Calculated properties

Q: What does rev-vdW-DF2 give for Ge$_{2}$SSe$_{3}$ [Pmn2$_{1}$]?
A: The density of states within about 0.4 eV of the Fermi level is 0.400 states/eV per atom.

Task: estimate the r2SCAN result for CaLaPd$_{2}$Cu$_{2}$ [P$\bar{3}$m1].
Answer: colour CIELAB (L*) 75, colour CIELAB (a*) -3, colour CIELAB (b*) -3 and colour CIELAB (C*) 4

Q: What does r²SCAN with HSE06 band edges give for the point defect $\mathrm{Li_{Zn}}$ in ZnP$_{2}$S$_{6}$ [C2/c] (remark: further charges may be stable)?
A: The unpaired electrons (charge 0) is 1 and the unpaired electrons (charge -1) is 0.00.

Q: What does r²SCAN+rVV10 give for Y$_{6}$SbTe$_{3}$S$_{2}$ [C2/m]?
A: The states at Fermi level with spin-orbit coupling is 0.40 per eV per atom.

Q: What does HSE06+SOC give for valence-band holes in MgBe$_{2}$S$_{3}$ [Cc]?
A: The highest power factor over relaxation time (300 K) is 16 ×10¹⁰ W/(m K² s), the highest power factor over relaxation time (600 K) is 43 ×10¹⁰ W/(m K² s) and the highest power factor over relaxation time (900 K) is 64 ×10¹⁰ W/(m K² s).

Task: estimate the r2SCAN result for Sn$_{2}$GeSi$_{9}$ [P1].
Answer: theoretical widest gap near the Fermi level 0.409 eV and theoretical gap between filled and empty levels 0.409 eV

Task: estimate the r2SCAN result for NiRh4Zn2Ge [P4/mmm].
Answer: electrons per atom (filled shells, Ni 3d) 8.6, band centre from the Fermi level (filled shells, Ni 3d) -2.50 eV, electrons per atom (filled shells, Rh 4d) 8.6, band centre from the Fermi level (filled shells, Rh 4d) -2.70 eV, electrons per atom (filled shells, Zn 3d) 10 and band centre from the Fermi level (filled shells, Zn 3d) -7.29 eV

Q: What does r²SCAN+SOC give for electrons in CaAl2O4 [P21/c]?
A: The Seebeck coefficient at 600 K (doping 1e+18 per cm³) is -476 μV/K, the Seebeck coefficient at 600 K (doping 1e+19 per cm³) is -281 μV/K and the Seebeck coefficient at 600 K (doping 1e+20 per cm³) is -112 μV/K.

Task: estimate the r²SCAN+rVV10 with HSE06 band edges result for the point defect $\mathrm{V_{Mg}}$ in C$_{12}$H$_{10}$MgO$_{5}$S [C2/c] (remark: further charges may be stable).
Answer: unpaired electrons (charge 0) 2, unpaired electrons (charge -1) 1 and unpaired electrons (charge -2) 0.00

Q: What does r2SCAN give for Y$_{5}$O$_{4}$F$_{7}$ [C2]?
A: The electron effective mass is 2.20 electron masses.

Q: What does r²SCAN+rVV10 give for a film of Hf$_{3}$Al$_{3}$C$_{5}$(0001) [P6$_{3}$/mmc] on IrGe$_{4}$(10$\bar{1}$1) [P3$_{1}$21]?
A: The work of separation is 2.25 J/m², the shortest distance across is 2.44 Å and the contact potential is -1.75 eV.

Q: What does HSE06+SOC give for mobile electrons in YCrO$_{4}$F [C2/m]?
A: The Seebeck coefficient at 600 K (doping 1e+18 per cm³) is -673 μV/K, the Seebeck coefficient at 600 K (doping 1e+19 per cm³) is -475 μV/K, the Seebeck coefficient at 600 K (doping 1e+20 per cm³) is -281 μV/K and the Seebeck coefficient at 600 K (doping 1e+21 per cm³) is -117 μV/K.

Q: What does r2SCAN give for Ni$_{2}$PtGe [Cmcm]?
A: The permittivity at 633 nm (ε1) is -4.5 and the permittivity at 633 nm (ε2) is 19.

Task: estimate the r2SCAN result for In2Al2NAs3 [Pmm2] (+2% uniaxial strain along [001], other dimensions held).
Answer: mean distance to the nearest neighbour 2.269 Å, shortest distance from Al to its first shell of neighbours 1.911 Å and longest distance from Al to its first shell of neighbours 1.911 Å

Task: estimate the r2SCAN result for Hf$_{2}$Zr$_{3}$N$_{5}$ [I4/mmm].
Answer: density 9.832 g/cm³, mean distance to the nearest neighbour 2.257 Å, lattice constant a 3.221 Å, lattice constant c 22.82 Å and mean distance from the Zr site to its 6 nearest neighbours 2.287 Å

Task: estimate the r2SCAN result for Cr$_{4}$RuPd [F$\bar{4}$3m].
Answer: volume 12.3 Å³ per atom

Task: estimate the r²SCAN+rVV10 result for a film of Gd$_{2}$BiO$_{2}$(103) [I4/mmm] on CaGa$_{4}$O$_{7}$(100) [C2/c] (remark: this method failed a lab check: work of separation).
Answer: work of separation 1.83 J/m²

Q: What does r²SCAN+rVV10 give for Y4SnBi2 [I-42d]?
A: The magnetisation is 0.11 T and the spin polarisation at Fermi level is 96 %.

Q: What does r2SCAN give for MoCrNiIr [Pmmm]?
A: The magnetic moment is 0.24 μB per atom.

Q: What does r2SCAN give for LaAg$_{2}$Sn$_{2}$ [C2/m]?
A: The formation energy is -0.44 eV per atom.

Task: estimate the r2SCAN result for Sc$_{3}$Ru$_{4}$Ga [P4/mmm].
Answer: plasma frequency 5.97 eV, rms Fermi velocity 4.72 ×10⁵ m/s, resistivity times mean free path 7.99 ×10⁻¹⁶ Ω m², lowest plasma frequency 5.45 eV, highest plasma frequency 6.21 eV and resistivity times mean free path along best axis 7.36 ×10⁻¹⁶ Ω m²

Q: What does HSE06 give for K$_{2}$PbUS$_{4}$ [P2/m]?
A: The theoretical least direct gap is 2.56 eV.

Q: What does HSE06+SOC give for electrons in the conduction band of wurtzite-stannite ZnAg2GeS4?
A: The highest power factor over relaxation time (300 K) is 1.8 ×10¹⁰ W/(m K² s), the highest power factor over relaxation time (600 K) is 4.9 ×10¹⁰ W/(m K² s) and the highest power factor over relaxation time (900 K) is 8.8 ×10¹⁰ W/(m K² s).

Task: estimate the r2SCAN result for a substitutionally disordered alloy of ZnTe$_{0.062}$O$_{0.938}$ [P6$_{3}$mc].
Answer: mean nearest neighbour distances (Zn–O) 1.99 Å and mean nearest neighbour distances (Zn–Te) 2.49 Å